Simulation summary

At the DFT-r2SCAN level, Ba4BiI5 [Immm] (+2.25% shear strain between [010] and [001]) shows a mean distance to the closest neighbouring atom of 3.487 Å, a d_min(Bi–first shell) of 3.489 Å and a longest Bi–neighbour distance in the first coordination sphere of 3.593 Å. According to PET-OMat-S (machine-learned potential), ZrTiNi [P4/nmm] (on the lattice of ZrTiPd) (remark: doubtful: it relaxed to a cell whose proportions differ from the given one's by over 8%; without LO-TO splitting) has a highest-frequency Γ mode without LO–TO splitting of 234 cm⁻¹. According to r2SCAN+rVV10, LaBiOTe2 [No. 129] has a rigidity modulus of 17.4 GPa, a Young's modulus of elasticity of 47.2 GPa, a lateral contraction ratio ν of 0.36, a calculated density of 7.08 g/cm^3, a bulk modulus of 52.0 GPa and an A^U of 9.0. At the DFT-r2SCAN level, LiCa2InGe2 [No. 62] shows a valence-band separation E_v1 − E_v2 of 0.15 eV. At the DFT-r2SCAN level, LiTiPdIn [No. 216] shows a rigidity modulus of 57 GPa and a Young's modulus of elasticity of 146 GPa. According to DFT-r2SCAN, Pd5In2 [Pnma] has an average Bader volume of Pd of 16.7 Å3 and an average Bader volume of In of 14.9 Å3. According to DFT-PBEsol, neutral Vac_Hf in HfTiZnGa [No. 119] (cell size N_atoms = 32) has a density of states N(E) averaged over approximately E_F ± 0.4 eV of 0.788 states/eV per atom. At the r2SCAN+rVV10 level, Tl3Pb2USe6 [C2/m] shows a m*_DOS (electrons) of 8.6 m₀, an effective density of states for electrons at T = 300 K of 6.3e+20 cm⁻³, an E(next same-spin CB) − E(lowest CB) of 0.01 eV, an effective mass of a hole (m*_h) of 2.0 m₀, a m*_DOS,h of 2.3 m₀ and an effective density of states in the valence band at 300 K of 8.8e+19 cm⁻³. At the DFT-HSE06 level, Cu2CdSiSe3Te [Cm] shows a CBM effective mass of 0.13 m₀. At the DFT-r2SCAN level, CsLiZnPo2 [No. 119] shows a r2SCAN gap without SOC of 1.27 eV. According to DFT-r2SCAN, Hf5Te4 [I4/m] has an α_a (300 K) of 9.9 ppm/K, a linear thermal expansion coefficient α_b at 300 K of 9.9 ppm/K and a linear thermal expansion coefficient along the c axis at 300 K of 13.2 ppm/K. According to DFT-r2SCAN, Zr6PtGa [P4/mmm] has a rigidity modulus of 24 GPa and a Young's modulus of elasticity of 68 GPa. At the BLYP level, tetragonal KO2 shows a net magnetization of 0.33 Bohr magnetons per atom. According to r2SCAN+SOC, MgCdTeSe [No. 160] has an intrinsic conductivity normalised by the relaxation time τ at 900 K of 0.0013 ×10¹⁸ per Ω m s. At the DFT-r2SCAN level, NaLaHgF6 [P3] shows a valence-band hole effective mass within the ab plane of 6.8 m₀ and an effective mass of holes in the c direction of 5.7 m₀. According to r2SCAN+rVV10, Ag2SnSbSe4 [No. 139] has a density of states at the Fermi energy including spin-orbit interaction of 0.40 per eV per atom.